{"compound": "Zr3Ni4Ge2Si2", "space_group": "#71", "method": "r2SCAN", "reflectance at a wavelength of 450 nm [%]": 47, "reflectance at a wavelength of 550 nm [%]": 50, "reflectance at a wavelength of 633 nm [%]": 49, "reflectance at a wavelength of 650 nm [%]": 48}
{"compound": "neptunium nitride", "space_group": "#186", "method": "r2SCAN", "enthalpy of formation [eV per atom]": -1.5, "lab value": "NpN (Fm-3m): formation enthalpy = -305 kJ/mol (298.15 K, assessed value, from vaporisation data near 2000 K, vapour pressure measurements)"}
{"compound": "Cs4RbI5", "space_group": "#71", "method": "HSE06", "calculated minimum direct band gap [eV]": 4.95, "calculated E_gap with SO coupling [eV]": 4.61, "calculated spin-orbit-corrected direct band-gap energy [eV]": 4.61}
{"compound": "K2Cd(SeO3)2", "space_group": "#166", "system": "F atom occupying an O lattice site (F_O)", "method": "r2SCAN with HSE06 band edges", "zero-phonon line energy E_ZPL for capture of an electron by the defect with charge +1 [eV]": 3.01, "Franck–Condon shift for electron capture at charge +1 [eV]": 1.96, "mean phonon energy E_ph for capture of an electron by the +1 charge state [meV]": 55, "lower bound to the Huang-Rhys S factor for electron capture at a centre in charge state +1": 35.6, "classical nonradiative multiphonon (NMP) barrier for electron capture in charge state +1 [eV]": 0.14, "vertical emission energy for radiative electron capture by the +1 state [eV]": 1.05}
{"compound": "Lu2MgO4", "space_group": "Cmcm", "method": "r2SCAN", "density ρ [g cm⁻³]": 8.39, "E_hull (compound itself excluded from the hull) [meV atom⁻¹]": 219, "crystal binding energy relative to isolated atoms [eV per atom]": 6.49}
{"compound": "Mg2MnN2", "space_group": "#73", "system": "(011) surface plane", "method": "r2SCAN+rVV10", "remark": "may be polar", "surface energy per unit area [J/m^2]": 1.7}
{"compound": "MgHgZn2S4", "space_group": "I-42m", "system": "N on S's site", "method": "DD-RSH-CAM", "transition level ε(+3/+1) measured from the VBM [eV]": 0.79, "transition level ε(+3/+1) measured down from the CBM [eV]": 2.51, "transition level ε(+1/-1) measured from the VBM [eV]": 1.12, "transition level ε(+1/-1) measured down from the CBM [eV]": 2.18}
{"compound": "K3NaMn2Cl9", "space_group": "#164", "method": "r2SCAN+U+rVV10", "minimum Mn–Cl interatomic distance [Å]": 2.38, "minimum Na–Cl interatomic distance [Å]": 2.62, "minimum K–Cl interatomic distance [Å]": 3.48}
{"compound": "amorphous Ge47S18Se16Te19", "method": "r2SCAN+rVV10", "remark": "a learned potential made the glass", "density ρ [g cm⁻³]": 4.600, "E-modulus [GPa]": 27.840, "average CN": 2.947, "average distance between bonded atoms [Å]": 2.502, "formation energy [eV per atom]": -0.083}
{"compound": "Y2MgCu3Ge4", "space_group": "#115", "method": "r2SCAN", "bulk elastic modulus [GPa]": 96}
{"compound": "MoPd3Pt12", "space_group": "#123", "method": "r2SCAN", "plasma frequency [eV]": 4.20, "root-mean-square Fermi velocity [×10⁵ m/s]": 2.73, "λ × ρ_0 [×10⁻¹⁶ Ω m²]": 9.11, "smallest principal plasma frequency [eV]": 2.63, "maximum plasma frequency [eV]": 4.80, "ρλ product along the best axis [×10⁻¹⁶ Ω m²]": 7.33}
{"compound": "D022 VPd3", "method": "HSE06", "calculated energy band gap [eV]": 0.0}
{"compound": "In5AlP6", "space_group": "P3m1", "system": "on the lattice of In5AlAs6", "method": "PET-MAD-S 1.6 (machine-learned potential)", "remark": "without LO-TO splitting", "highest-frequency Γ mode without LO–TO splitting [cm⁻¹]": 395}
{"compound": "Lu4Zr3O12", "space_group": "#2", "method": "r2SCAN", "conduction-band Fröhlich electron–phonon coupling constant": 3.68, "electron polaron binding energy [meV]": 274, "electron-polaron mass m_pol [m0]": 5.0, "average longitudinal optical (LO) phonon energy [meV]": 71}
{"compound": "PuCBr", "space_group": "#12", "method": "r2SCAN+rVV10", "density of states at the Fermi energy [per eV per atom]": 0.15}
{"compound": "LiZrCu4", "space_group": "#216", "method": "HSE06", "remark": "without LO-TO splitting", "highest-frequency Γ mode without LO–TO splitting [cm⁻¹]": 354}
{"compound": "CdSc2Se4", "space_group": "Fd-3m", "method": "r2SCAN+rVV10", "magnetic moment per atom [μB/atom]": 0.0}
{"compound": "TiMoP2", "space_group": "#164", "method": "r2SCAN", "lowest zone-center optical phonon frequency (negative if imaginary) [cm⁻¹]": 219.0}
{"compound": "Cd3HgSe2Te2", "space_group": "#6", "system": "neutral Hg-on-Cd antisite defect (Hg_Cd) (site 3 of 3), supercell of 32 atoms", "method": "HSE06", "calculated maximum gap around the Fermi energy [eV]": 0.467, "calculated HOMO-LUMO energy gap ΔE_HL [eV]": 0.467}
{"compound": "hafnium pyroarsenate", "space_group": "#14", "system": "H at an interstitial site (H_i)", "method": "r2SCAN with HSE06 band edges", "transition level ε(+1/-1) measured from the VBM [eV]": 3.94, "transition level ε(+1/-1) measured down from the CBM [eV]": 2.31}
{"compound": "CaCu2In", "space_group": "#62", "method": "r2SCAN", "average volume of calcium atoms by Bader partitioning [Å^3]": 15.2, "average volume of copper atoms by Bader partitioning [Å^3]": 20.2, "average volume of indium atoms by Bader partitioning [Å^3]": 25.3}
{"compound": "Cd2Zn3Se5", "space_group": "#119", "method": "r2SCAN0", "calculated smallest valence-to-conduction band gap at the same k-point [eV]": 2.849}
{"compound": "TaCoRuAl", "space_group": "#216", "method": "r2SCAN", "absolute local spin moment on Co including SOC [μB]": 1.35}
{"compound": "FeCo2Zn", "space_group": "#225", "method": "HISS", "DOS within ~0.2 eV of E_F [states/eV per atom]": 0.362, "spin polarisation in the vicinity of the Fermi level [%]": -38.41, "VRH shear modulus G [GPa]": 76.15, "Young's modulus (Voigt–Reuss–Hill average) [GPa]": 189.2, "second-order elastic constant C11 [GPa]": 181.7, "second-order elastic constant C12 [GPa]": 92.60}
{"compound": "BaCaLa2Rh", "space_group": "#123", "method": "HSE06", "calculated energy band gap [eV]": 0.0}
{"compound": "Y3AgAu2Zn2In", "space_group": "#38", "method": "r2SCAN", "reflectance at a wavelength of 450 nm [%]": 51, "reflectance at a wavelength of 550 nm [%]": 56, "reflectance at a wavelength of 633 nm [%]": 60, "reflectance at a wavelength of 650 nm [%]": 60}
{"compound": "KLiRuBr6", "space_group": "#149", "method": "r2SCAN+rVV10", "magnetic moment per atom [μB/atom]": 0.0}
{"compound": "Sn5SSe4", "space_group": "#12", "method": "WC", "cell volume per atom [Å³/atom]": 26}
{"compound": "Sc3Os2Al", "space_group": "#123", "method": "r2SCAN", "zz component of the Al electric-field-gradient tensor in its principal axis system [×10²¹ V/m²]": -0.73, "EFG asymmetry (Al)": 0.00, "absolute value of the nuclear quadrupole coupling constant of aluminum [MHz]": 2.58, "maximum aluminum nuclear quadrupole resonance (NQR) frequency [MHz]": 0.775}
{"compound": "Ca2AsI", "space_group": "#166", "method": "PET-OMAD-S (machine-learned potential)", "bulk elastic modulus [GPa]": 30}
{"compound": "BaHf2CuP4", "space_group": "#63", "method": "r2SCAN", "absolute value of the nuclear quadrupole coupling constant of hafnium [MHz]": 191, "maximum hafnium nuclear quadrupole resonance (NQR) frequency [MHz]": 40.4, "zz component of the Cu electric-field-gradient tensor in its principal axis system [×10²¹ V/m²]": -2.34, "EFG asymmetry (Cu)": 0.76, "absolute value of the nuclear quadrupole coupling constant of copper [MHz]": 12.4, "maximum copper nuclear quadrupole resonance (NQR) frequency [MHz]": 6.79}
{"compound": "Zn2GaCr3Te8", "space_group": "#166", "system": "evaluated at temperature T = 600 K", "method": "r2SCAN+rVV10", "cubic anharmonic force as a percentage of the harmonic force at classical thermal displacements": 26, "four-phonon percentage of the total scattering rate of heat-carrying phonons": 12, "tunnelling contribution as a percentage of thermal conductivity": 6}